When Sr2Pd4SnAs3 (P-4m2) is calculated with r2SCAN, the unscreened Drude plasma frequency ħω_p is 4.32 eV, the lowest principal unscreened plasma frequency is 3.69 eV, the position of the lowest plasmon resonance is 13.37 eV, the −ε_1/ε_2 at 633 nm is 0.79, the opaque-surface solar absorptance α_sol is 40 % and the luminous transmittance of a 10 nm thick film is 52 %.